Simulation summary

At the r2SCAN+U+rVV10 level, Na6NiBr6Cl2 (Fm-3m) shows a largest spin magnetic moment in an atom-centered sphere of 1.66 μB.

According to r²SCAN, orthorhombic V6PtGa5 (Immm) has a largest spin magnetic moment in an atom-centered sphere of 1.63 μB.

At the r2SCAN+U level, rutile-type nickelous fluoride shows a largest spin magnetic moment in an atom-centered sphere of 1.75 μB, an average spin splitting in the highest 1 eV of occupied states of 0.050 eV, an average spin splitting in the lowest 1 eV of unoccupied states of 0.040 eV and an energy of the most stable non-altermagnetic spin configuration with respect to the most stable altermagnetic one of 4.4 meV per magnetic atom. Experimentally, NiF2 (P42/mnm) has an ordered moment of 2 μB (tetragonal, for Ni, 23 K).

According to r²SCAN, triclinic Y13Co2 (P-1) has a largest spin magnetic moment in an atom-centered sphere of 0.22 μB.

At the r²SCAN level, orthorhombic CuCrZrSe4 (Imma) shows a largest spin magnetic moment in an atom-centered sphere of 2.95 μB and an energy of the most stable non-altermagnetic spin configuration with respect to the most stable altermagnetic one of -34 meV per magnetic atom.

At the r²SCAN level, monoclinic Lu5Ru2O12 (C2/m) shows a largest spin magnetic moment in an atom-centered sphere of 0.80 μB.

According to r²SCAN, tetragonal Cr2NiRu (P4/mmm) has a largest spin magnetic moment in an atom-centered sphere of 2.42 μB, an average spin splitting in the highest 1 eV of occupied states of 0.215 eV, an average spin splitting in the lowest 1 eV of unoccupied states of 0.20 eV, a maximal spin polarization P of the charge current of 22 % and an energy of the most stable non-altermagnetic spin configuration with respect to the most stable altermagnetic one of 80 meV per magnetic atom.

According to r2SCAN+U, orthorhombic Sr2Fe2F10·H2O (Cmce) has a largest spin magnetic moment in an atom-centered sphere of 4.08 μB, an average spin splitting in the highest 1 eV of occupied states of 0.005 eV, an average spin splitting in the lowest 1 eV of unoccupied states of 0.00 eV and an energy of the most stable non-altermagnetic spin configuration with respect to the most stable altermagnetic one of -0.1 meV per magnetic atom.

According to r²SCAN, tetragonal CrPd14Al (P4/mmm) has a largest spin magnetic moment in an atom-centered sphere of 3.27 μB.

According to r²SCAN, NbMn6Ge6 (P6/mmm) has a largest spin magnetic moment in an atom-centered sphere of 2.42 μB and an energy of the most stable non-altermagnetic spin configuration with respect to the most stable altermagnetic one of -219 meV per magnetic atom.

At the r²SCAN level, HfTiCuZn (F-43m) shows a largest spin magnetic moment in an atom-centered sphere of 0.97 μB.

According to r²SCAN, orthorhombic TiFeB3 (Cmcm) has a largest spin magnetic moment in an atom-centered sphere of 2.15 μB.

According to r²SCAN, cubic TiMnRuRh (F-43m) has a largest spin magnetic moment in an atom-centered sphere of 3.83 μB.

According to r²SCAN, monoclinic Y4CoPd (C2/c) has a largest spin magnetic moment in an atom-centered sphere of 1.16 μB.

At the r2SCAN+rVV10 level, RbTl3Pu2Se6 (C2/m) shows a largest spin magnetic moment in an atom-centered sphere of 4.55 μB.

At the r²SCAN level, orthorhombic V2Pd6Au (Fmmm) shows a largest spin magnetic moment in an atom-centered sphere of 1.72 μB.

At the r²SCAN level, monoclinic YSc (Cm) shows a largest spin magnetic moment in an atom-centered sphere of 0.30 μB.

At the r²SCAN level, monoclinic Cu3Sn(PO4)4 (Pm) shows a largest spin magnetic moment in an atom-centered sphere of 0.63 μB.

According to r²SCAN, trigonal K3NaPd2F9 (P-3m1) has a largest spin magnetic moment in an atom-centered sphere of 0.89 μB.

According to r2SCAN+U, orthorhombic CsBa2UO5 (Immm) has a largest spin magnetic moment in an atom-centered sphere of 0.91 μB.

According to r2SCAN+U, NpO(PO4) (Pnma) has a largest spin magnetic moment in an atom-centered sphere of 1.82 μB and an energy of the most stable non-altermagnetic spin configuration with respect to the most stable altermagnetic one of -0.6 meV per magnetic atom.

At the r2SCAN+U level, orthorhombic Sr3CaMn3TiO12 (Pma2) shows a largest spin magnetic moment in an atom-centered sphere of 2.53 μB, an average spin splitting in the highest 1 eV of occupied states of 0.010 eV, an average spin splitting in the lowest 1 eV of unoccupied states of 0.004 eV and an energy of the most stable non-altermagnetic spin configuration with respect to the most stable altermagnetic one of 0.9 meV per magnetic atom.

At the r2SCAN+U level, monoclinic Tl2NpI4Br2 (C2/m) shows a largest spin magnetic moment in an atom-centered sphere of 3.04 μB.

According to r2SCAN+U, triclinic SrCuW2O8 (P-1) has a largest spin magnetic moment in an atom-centered sphere of 0.70 μB.

At the r²SCAN level, Ti4Pd2Pt3 (C2/m) shows a largest spin magnetic moment in an atom-centered sphere of 0.57 μB.

At the r²SCAN level, Rh2VGe (Cmcm) shows a largest spin magnetic moment in an atom-centered sphere of 1.44 μB.

According to r²SCAN, monoclinic potassium hyperoxide (KO2) (C2/c) has a largest spin magnetic moment in an atom-centered sphere of 0.32 μB and an energy of the most stable non-altermagnetic spin configuration with respect to the most stable altermagnetic one of -0.4 meV per magnetic atom.